{"compound": "Mg2IrGe (magnesium iridium germanide)", "space_group": "P63/mmc, no. 194", "system": "193Ir nuclear gamma resonance (NGR) spectrum", "method": "DFT-r2SCAN", "Ir isomer shift relative to Ir metal [mm/s]": 0.34}
{"compound": "K4RhIr3S8 (potassium rhodium iridium sulfide)", "space_group": "R-3m, no. 166", "system": "193Ir nuclear gamma resonance (NGR) spectrum", "method": "DFT-r2SCAN", "Ir isomer shift relative to Ir metal [mm/s]": -0.79}
{"compound": "SrCaIrO6 (strontium calcium iridium oxide)", "space_group": "P-31c, no. 163", "system": "193Ir nuclear gamma resonance (NGR) spectrum", "method": "DFT-r2SCAN", "Ir isomer shift relative to Ir metal [mm/s]": 2.44}
{"compound": "BaIr2Al3 intermetallic", "space_group": "Cmcm, no. 63", "system": "193Ir nuclear gamma resonance (NGR) spectrum", "method": "DFT-r2SCAN", "Ir isomer shift relative to Ir metal [mm/s]": 0.37}
{"compound": "In2Ir2Co2MnTi", "space_group": "P-4m2, no. 115", "system": "193Ir nuclear gamma resonance (NGR) spectrum", "method": "DFT-r2SCAN", "Ir isomer shift relative to Ir metal [mm/s]": 0.18}
{"compound": "CaTaNbIr2 intermetallic", "space_group": "I-4m2, no. 119", "system": "193Ir nuclear gamma resonance (NGR) spectrum", "method": "DFT-r2SCAN", "Ir isomer shift relative to Ir metal [mm/s]": 2.86}
{"compound": "Fe14IrGe (iron iridium germanide)", "space_group": "Cmmm, no. 65", "system": "193Ir nuclear gamma resonance (NGR) spectrum", "method": "DFT-r2SCAN", "Ir isomer shift relative to Ir metal [mm/s]": 0.93}
{"compound": "Sc3Ni2IrSn3 intermetallic", "space_group": "P-62m, no. 189", "system": "193Ir nuclear gamma resonance (NGR) spectrum", "method": "DFT-r2SCAN", "Ir isomer shift relative to Ir metal [mm/s]": 0.30}
{"compound": "Zr3RuIr2 intermetallic", "space_group": "Cmmm, no. 65", "system": "193Ir nuclear gamma resonance (NGR) spectrum", "method": "DFT-r2SCAN", "Ir isomer shift relative to Ir metal [mm/s]": 1.47}
{"compound": "Ca2FeIr2 intermetallic", "space_group": "Immm, no. 71", "system": "193Ir nuclear gamma resonance (NGR) spectrum", "method": "DFT-r2SCAN", "Ir isomer shift relative to Ir metal [mm/s]": 2.09}
{"compound": "SrMg5Ir2 intermetallic", "space_group": "Immm, no. 71", "system": "193Ir nuclear gamma resonance (NGR) spectrum", "method": "DFT-r2SCAN", "Ir isomer shift relative to Ir metal [mm/s]": 1.46}
{"compound": "RhIrCu intermetallic", "space_group": "P63mc, no. 186", "system": "193Ir nuclear gamma resonance (NGR) spectrum", "method": "DFT-r2SCAN", "Ir isomer shift relative to Ir metal [mm/s]": 0.42}